monoclinic Hf<sub>2</sub>IrZn in P2<sub>1</sub>/m was studied in r²SCAN, where its E<sub>hull</sub> equals 0.0 meV/atom, its E<sub>coh</sub> equals 6.02 eV atom⁻¹, its N(E<sub>F</sub>) equals 0.43 per eV per atom, its band-structure Sommerfeld coefficient γ<sub>band</sub> equals 4.04 mJ/(mol K²), its calculated density equals 14.02 g/cm³ and its formation enthalpy with spin-orbit coupling equals -0.700 eV atom⁻¹.

Within r²SCAN, CuAg2Zn4 in C2/m is found to have an E<sub>hull</sub> of 98 meV/atom, an E<sub>coh</sub> of 2.20 eV atom⁻¹, a N(E<sub>F</sub>) of 0.26 per eV per atom, a band-structure Sommerfeld coefficient γ<sub>band</sub> of 4.27 mJ/(mol K²) and a calculated density of 8.52 g/cm³.